A defect pair of an yttrium-on-hafnium substitution and an yttrium-on-zirconium substitution in HfZrO$_{4}$ (space group Pc, #7) (ordered alloy structure) was studied in DFT-HSE06 (remark: shallow levels aren't counted), where its minimum stable charge equals -2 e.
A defect pair of a calcium-on-gallium substitution and a missing gallium atom in wurtzite GaN was studied in DFT-HSE06 (remark: Ca_Ga–v_Ga(-4) may not be converged; Ca_Ga–v_Ga can rearrange into a lower defect; shallow levels aren't counted), where its minimum stable charge equals -4 e.